DFT results

| Formula | Space group | Theory | Cell volume V [Å³] | Number of formula units Z |
|---|---|---|---|---|
| Y3GaTe2 | C2/m | r2SCAN | 686.9 | 4 |